| compound | space group | method | result |
|---|---|---|---|
| Hf2TiNi2Rh2As4 | Pm | r²SCAN | rms displacement along one axis at 298 K (Hf) 0.069 Å; rms displacement along one axis at 298 K (Ti) 0.073 Å; rms displacement along one axis at 298 K (Ni) 0.078 Å; rms displacement along one axis at 298 K (Rh) 0.076 Å; rms displacement along one axis at 298 K (As) 0.072 Å |
| CaBe2Ge2-type CeNi2As2 | - | r²SCAN | rms displacement along one axis at 298 K (Ce) 0.077 Å; rms displacement along one axis at 298 K (Ni) 0.102 Å; rms displacement along one axis at 298 K (As) 0.081 Å |
| YbCu4Ag | F-43m | r²SCAN | rms displacement along one axis at 298 K (Yb) 0.082 Å; rms displacement along one axis at 298 K (Cu) 0.086 Å; rms displacement along one axis at 298 K (Ag) 0.098 Å |
| Ag2NiMnO4 | P2/m | r2SCAN+U | rms displacement along one axis at 298 K (Ag) 0.089 Å; rms displacement along one axis at 298 K (Ni) 0.071 Å; rms displacement along one axis at 298 K (Mn) 0.063 Å; rms displacement along one axis at 298 K (O) 0.076 Å |